formula & symmetry & theory & remark & result \\
\hline
TaNbCo6 & Pmm2 & r²SCAN & other calculations of this phase find no net moment & magnetic moment 6.70 μB per formula unit \\
K3Cu2NiF9 & P4/mmm & PBE+U & another spin order may be lower & total magnetic moment per formula unit 2.00 μB \\
HfSc$_{2}$C$_{3}$ & Immm, orthorhombic & r²SCAN & - & total magnetic moment per formula unit 0.00 μB \\
BaGd2Te3 & C2/m & PBEsol & - & total magnetic moment 0.00 μB per formula unit \\
TcMo$_{17}$S$_{36}$ & Amm2, orthorhombic & HSE06+D3 & the magnetic order is undecided & total spin moment 1.00 μB per formula unit \\
La$_{2}$Sb & P4/nmm, tetragonal & r2SCAN+rVV10 & - & net magnetic moment per formula unit 0.69 μB \\
Mn$_{2}$CrTi & Fm$\bar{3}$m, cubic & r²SCAN & - & total spin moment 0.98 μB/formula unit \\
Mo2Br7Cl & Cm & r²SCAN & another spin order may be lower & net magnetic moment per formula unit 2.0 μB \\
YBiO2Cl2 & Imma & r2SCAN+D4 & - & magnetic moment 0.00 μB/formula unit \\
RhSr & Cmcm, orthorhombic & r²SCAN & - & net magnetic moment 0.00 μB/formula unit \\
K$_{2}$LiS$_{3}$C$_{3}$N$_{3}$ & Pna2$_{1}$, orthorhombic & r²SCAN & - & net moment 0.00 μB per formula unit \\
Ni$_{3}$Mn$_{3}$SbP$_{2}$ & P$\bar{6}$, hexagonal & r2SCAN+rVV10 & another spin order may be lower & net magnetic moment 10.3 μB per formula unit \\
Th$_{3}$Y$_{4}$KAs$_{6}$Te$_{2}$ & P2/m, monoclinic & r²SCAN & - & total magnetic moment 0.00 μB per formula unit \\
Sn$_{3}$ZnBa & I4mm, tetragonal & r²SCAN & - & net moment 0.00 μB/formula unit \\
TaKN$_{2}$ & Pna2$_{1}$, orthorhombic & PBE & - & magnetic moment 0.00 μB/formula unit \\
CuFeLaSi$_{2}$ & I$\bar{4}$m2, tetragonal & r²SCAN & - & net moment 0.00 μB/formula unit \\
Fe$_{5}$Si & Cmmm, orthorhombic & HSE06 & - & magnetic moment 13.11 μB/formula unit \\
Mn$_{3}$ZrCa$_{4}$O$_{12}$ & Amm2, orthorhombic & r²SCAN & another spin order may be lower & total magnetic moment per formula unit 3.0 μB \\
PuK$_{2}$F$_{7}$ & C2/c, monoclinic & r²SCAN & - & net moment per formula unit 3.0 μB \\
MgMnB$_{2}$O$_{6}$ & R$\bar{3}$, rhombohedral & r2SCAN+U & - & total spin moment 0.00 μB per formula unit \\
Ag$_{2}$B$_{2}$TeSe$_{3}$ & C2, monoclinic & HSE06 & - & total magnetic moment 0.00 μB/formula unit \\
CrCd$_{7}$Hg$_{8}$Te$_{8}$S$_{8}$ & P1, triclinic & r2SCAN+rVV10 & the magnetic order is undecided & net magnetic moment 3.99 μB per formula unit \\
Co2PtN & Cmcm & r²SCAN & - & net magnetic moment 0.00 μB per formula unit \\
Gd2Bi & P63/mmc & PBE & - & magnetic moment 15.4 μB per formula unit \\
Mn$_{2}$SrO$_{4}$ & I4$_{1}$/a, tetragonal & r²SCAN & - & net moment 0.00 μB per formula unit \\
SnMn$_{3}$YB & P6/mmm, hexagonal & r²SCAN & - & total spin moment per formula unit 7.00 μB \\
NiFe$_{4}$Hf & F$\bar{4}$3m, cubic & rVV10 & another spin order may be lower & magnetic moment 7.68 μB per formula unit \\
Na2IrO3 & C2/m & r²SCAN & - & magnetic moment per formula unit 1.01 μB \\
rock-salt EuSe & Fm-3m & revPBE & - & magnetic moment 7.0 μB/formula unit \\
PtNi$_{8}$ & Immm, orthorhombic & r²SCAN & - & magnetic moment per formula unit 6.48 μB \\
CdI2-type rhodium ditelluride & - & optB86b-vdW & - & magnetic moment 0.00 μB per formula unit \\
AlB2-type BaGa2 & P6/mmm & r2SCAN+rVV10 & - & net magnetic moment 0.00 μB per formula unit \\